First-principles data

We ran r2SCAN on In6Bi (R-3) and found that its ε$_{2}$^inter(0.5 eV) is 124, its ε$_{2}$^inter(0.75 eV) is 73, its ε$_{2}$^inter(1 eV) is 51, its ε$_{2}$^inter(1.25 eV) is 52, its ε$_{2}$^inter(1.5 eV) is 38 and its ε$_{2}$^inter(2 eV) is 19.

We ran r2SCAN on tetragonal ZrPd$_{2}$ (I4/mmm, tetragonal) and found that its ε$_{2}$^inter(3 eV) is 16 and its ε$_{2}$^inter(5 eV) is 11.

We ran r2SCAN on CaPb (P4/mmm) and found that its ε$_{2}$^inter(0.5 eV) is 23, its ε$_{2}$^inter(0.75 eV) is 19, its ε$_{2}$^inter(1 eV) is 17, its ε$_{2}$^inter(1.25 eV) is 11, its ε$_{2}$^inter(1.5 eV) is 8.9 and its ε$_{2}$^inter(2 eV) is 6.5.

We ran r2SCAN on V2MoPt (P4/mmm) and found that its ε$_{2}$^inter(0.5 eV) is 87, its ε$_{2}$^inter(0.75 eV) is 49, its ε$_{2}$^inter(1 eV) is 38, its ε$_{2}$^inter(1.25 eV) is 33, its ε$_{2}$^inter(1.5 eV) is 38 and its ε$_{2}$^inter(2 eV) is 36.

We ran r2SCAN on monoclinic Sc$_{3}$Zr$_{2}$NbN$_{6}$ (C2/m, monoclinic) and found that its ε$_{2}$^inter(3 eV) is 2.1 and its ε$_{2}$^inter(5 eV) is 5.8.

We ran r2SCAN on Sr2ScPt3Ge4 (P-4m2) and found that its ε$_{2}$^inter(0.5 eV) is 58, its ε$_{2}$^inter(0.75 eV) is 38, its ε$_{2}$^inter(1 eV) is 26, its ε$_{2}$^inter(1.25 eV) is 18, its ε$_{2}$^inter(1.5 eV) is 15 and its ε$_{2}$^inter(2 eV) is 15.

We ran r2SCAN on tetragonal LaIrAsF (P4/nmm, tetragonal) and found that its ε$_{2}$^inter(0.5 eV) is 19, its ε$_{2}$^inter(0.75 eV) is 16, its ε$_{2}$^inter(1 eV) is 14, its ε$_{2}$^inter(1.25 eV) is 5.9, its ε$_{2}$^inter(1.5 eV) is 5.0 and its ε$_{2}$^inter(2 eV) is 15.

We ran r2SCAN on CaNi2AsP (I4mm) and found that its ε$_{2}$^inter(3 eV) is 6.7 and its ε$_{2}$^inter(5 eV) is 6.7.

When hexagonal LiPt$_{3}$B (P$\bar{6}$2m, hexagonal) is calculated with r2SCAN, the ε$_{2}$^inter(3 eV) is 11 and the ε$_{2}$^inter(5 eV) is 5.7.

We ran r2SCAN on tetragonal Y$_{2}$AuSi$_{2}$ (P4/mbm, tetragonal) and found that its ε$_{2}$^inter(3 eV) is 14 and its ε$_{2}$^inter(5 eV) is 7.6.

When monoclinic AgAsSe (P2$_{1}$, monoclinic) is calculated with r2SCAN, the ε$_{2}$^inter(3 eV) is 15 and the ε$_{2}$^inter(5 eV) is 8.8.

We ran r2SCAN on orthorhombic Mo$_{2}$B$_{3}$ (Cmcm, orthorhombic) and found that its ε$_{2}$^inter(3 eV) is 13 and its ε$_{2}$^inter(5 eV) is 12.

We ran r2SCAN on tetragonal ZrNi$_{2}$Ir (P4/mmm, tetragonal) and found that its ε$_{2}$^inter(0.5 eV) is 26, its ε$_{2}$^inter(0.75 eV) is 26, its ε$_{2}$^inter(1 eV) is 24, its ε$_{2}$^inter(1.25 eV) is 27, its ε$_{2}$^inter(1.5 eV) is 26 and its ε$_{2}$^inter(2 eV) is 37.

When hexagonal Hf$_{3}$CuAu$_{2}$Al$_{3}$ (P$\bar{6}$2m, hexagonal) is calculated with r2SCAN, the ε$_{2}$^inter(0.5 eV) is 58, the ε$_{2}$^inter(0.75 eV) is 42, the ε$_{2}$^inter(1 eV) is 39, the ε$_{2}$^inter(1.25 eV) is 34, the ε$_{2}$^inter(1.5 eV) is 32 and the ε$_{2}$^inter(2 eV) is 23.

When rhombohedral La$_{2}$IrZn$_{16}$ (R3m, rhombohedral) is calculated with r2SCAN, the ε$_{2}$^inter(0.5 eV) is 120, the ε$_{2}$^inter(0.75 eV) is 71, the ε$_{2}$^inter(1 eV) is 54, the ε$_{2}$^inter(1.25 eV) is 39, the ε$_{2}$^inter(1.5 eV) is 31 and the ε$_{2}$^inter(2 eV) is 24.

We ran r2SCAN on rhombohedral PtAu$_{2}$Sn$_{3}$ (R$\bar{3}$c, rhombohedral) and found that its ε$_{2}$^inter(3 eV) is 10 and its ε$_{2}$^inter(5 eV) is 4.6.